Simulation summary

Y2PtN2 (I4/mmm) / r2SCAN meta-GGA / pressure coefficient of the highest-frequency mode: 4.0 cm-1/GPa / mode Grüneisen parameter of the highest-frequency phonon: 1.01 / lowest mode Grüneisen parameter γ_i, excluding modes below 50 cm-1: 1.01 / B_0: 162 GPa
ordered Ge0.25Si0.75 (P-4m2) / r2SCAN meta-GGA / pressure coefficient of the highest-frequency mode: 6.1 cm-1/GPa / mode Grüneisen parameter of the highest-frequency phonon: 1.12 / lowest mode Grüneisen parameter γ_i, excluding modes below 50 cm-1: -1.4 / B_0: 91 GPa
LaTmO3 (Pnma) / r2SCAN meta-GGA / pressure coefficient of the highest-frequency mode: 5.7 cm-1/GPa / mode Grüneisen parameter of the highest-frequency phonon: 1.40 / lowest mode Grüneisen parameter γ_i, excluding modes below 50 cm-1: 0.3 / B_0: 155 GPa
Ba2FeGe2O7 (P-421m) / r2SCAN+U / pressure coefficient of the highest-frequency mode: 8.9 cm-1/GPa / mode Grüneisen parameter of the highest-frequency phonon: 0.85 / lowest mode Grüneisen parameter γ_i, excluding modes below 50 cm-1: -1.0 / B_0: 80 GPa
InGa7As8 (F-43m) / r2SCAN meta-GGA / pressure coefficient of the highest-frequency mode: 4.7 cm-1/GPa / mode Grüneisen parameter of the highest-frequency phonon: 1.27 / lowest mode Grüneisen parameter γ_i, excluding modes below 50 cm-1: -1.4 / B_0: 70 GPa
Ba3PdAl10O20 (C2/m) / r2SCAN meta-GGA / pressure coefficient of the highest-frequency mode: 5.3 cm-1/GPa / mode Grüneisen parameter of the highest-frequency phonon: 0.75 / lowest mode Grüneisen parameter γ_i, excluding modes below 50 cm-1: -0.2 / B_0: 132 GPa